First-principles data

With r2SCAN meta-GGA, we obtain for Ti4GeSi7 [I212121] a zero-point volume expansion of 0.65 % of volume, a mean atomic volume V_at (T = 300 K) of 14.36 Å³/atom, a density at 300 K of 4.44 g/cm^3, a static bulk modulus of 143 GPa, a bulk modulus of elasticity at 0 K of 139 GPa and a bulk modulus of elasticity at 300 K of 136 GPa.